{"compound": "Ag2Sc2ZrS6", "space_group": "P-31m", "method": "r2SCAN + spin-orbit coupling", "remark": "The undoped crystal's own electrons and holes change the coefficient by 10 μV/K or more up to 10¹⁸ per cm³ at 900 K, and the second set's often at heavier doping and lower temperature too. Those values hang on the gap, and on giving electrons and holes the same relaxation time. r2SCAN usually makes a gap too narrow. HSE06 gives these bands a gap of 1.69 eV", "undoped Seebeck coefficient with scattering by density of states (600 K) [μV/K]": -192, "undoped Seebeck coefficient with scattering by density of states (900 K) [μV/K]": -35}